Computed values

Formula, Space group, lab value, Functional, Result
hexagonal Ba7Sr2, P-62m, -, r²SCAN, energy above the hull (EAH) 7 meV per atom; atomization energy per atom 2.00 eV atom⁻¹; D(EF) 1.01 per eV per atom; band value of the electronic specific heat coefficient 21.51 mJ/(mol K²); density 3.27 g/cm^3
rhombohedral Sc3ZrRh4, R-3m, -, r²SCAN, energy above the hull (EAH) 14 meV per atom; atomization energy per atom 5.95 eV atom⁻¹; D(EF) 0.66 per eV per atom; band value of the electronic specific heat coefficient 12.40 mJ/(mol K²); density 7.83 g/cm^3
orthorhombic MnAl5, Pmma, -, r²SCAN, energy above the hull (EAH) 86 meV per atom; atomization energy per atom 3.60 eV atom⁻¹; D(EF) 0.37 per eV per atom; band value of the electronic specific heat coefficient 5.16 mJ/(mol K²); density 3.43 g/cm^3
AgCu2MnS4, I-42m, -, r²SCAN, energy above the hull (EAH) 66 meV per atom; atomization energy per atom 3.63 eV atom⁻¹; D(EF) 0.47 per eV per atom; band value of the electronic specific heat coefficient 8.96 mJ/(mol K²); density 4.58 g/cm^3
tetragonal SrAu4In4, P4_2/nmc, -, r²SCAN, energy above the hull (EAH) 59 meV per atom; atomization energy per atom 3.23 eV atom⁻¹; D(EF) 0.38 per eV per atom; band value of the electronic specific heat coefficient 8.10 mJ/(mol K²); density 10.18 g/cm^3; DFT+SOC formation energy -0.449 eV atom⁻¹
orthorhombic Sc4PdTe, Pnma, -, r²SCAN, energy above the hull (EAH) 18 meV per atom; atomization energy per atom 4.52 eV atom⁻¹; D(EF) 0.76 per eV per atom; band value of the electronic specific heat coefficient 10.80 mJ/(mol K²); density 5.23 g/cm^3; DFT+SOC formation energy -0.771 eV atom⁻¹
tetragonal LaRuPO, P4/nmm, Sommerfeld coefficient = 3.9 mJ/(mol K²) (ZrCuSiAs type), r²SCAN, energy above the hull (EAH) 0.0 meV per atom; atomization energy per atom 6.37 eV atom⁻¹; D(EF) 0.30 per eV per atom; band value of the electronic specific heat coefficient 2.80 mJ/(mol K²); density 6.84 g/cm^3
monoclinic Pd4AuSb, C2/m, -, r²SCAN, energy above the hull (EAH) 50 meV per atom; atomization energy per atom 4.00 eV atom⁻¹; D(EF) 0.45 per eV per atom; band value of the electronic specific heat coefficient 6.30 mJ/(mol K²); density 12.68 g/cm^3; DFT+SOC formation energy -0.270 eV atom⁻¹